Calculated properties

At the r2SCAN+rVV10 level, a Pt(001)/Ta2O5(110) stack shows a spacing of 2.13 Å.
At the DFT (r2SCAN) level, monoclinic Y3FeSn3 (C2/m) shows a formation energy of -0.65 eV/atom.
According to DFT-PBEsol, orthorhombic CuPtO3 (Cmmm) has a reflectance at 589 nm of 37.60 %, a refractive index at 589 nm of 3.009, an extinction coefficient at 589 nm of 1.794, a refractive index at 193 nm of 1.972 and an extinction coefficient at 193 nm of 1.395.
According to r2SCAN shifted to the HSE06 gap, orthorhombic RaMg2S3 (Immm) has a refractive index at long wavelengths of 2.14, an electronic permittivity of 4.60, a refractive index at 589 nm of 2.22, a birefringence at long wavelengths of 0.024, a birefringence at 589 nm of 0.030 and a Abbe number of 22.
According to DFT (LDA), orthorhombic InAl3AsP3 (Amm2) (remark: doubtful: it includes the strain energy of another functional's geometry) has a formation energy of -0.47 eV/atom.
At the DFT (r2SCAN) level, orthorhombic B2NP (Pmn21) shows a lowest optical phonon at the zone centre (negative if imaginary) of 238.4 cm⁻¹, a mean lattice thermal conductivity at 300 K of 54.84 W/(m K) and a mean lattice thermal conductivity at 300 K with a single isotope of each element of 57.77 W/(m K).
At the DFT (r2SCAN) level, orthorhombic Mg2Pt2Zn (Immm) shows a quadrupole coupling size (Zn) of 33.9 MHz and a highest NQR line (Zn) of 9.33 MHz.
At the DFT-PBEsol level, rhombohedral ZrTiBSe (R3m) shows a density of states within about 0.2 eV of the Fermi level of 0.497 states/eV per atom, a mean Fermi velocity of 3.595 10⁵ m/s, a shear modulus (Hill average) of 101.1 GPa, a Young's modulus (Hill average) of 245.7 GPa, an elastic constant C11 of 251.7 GPa and an elastic constant C12 of 81.42 GPa.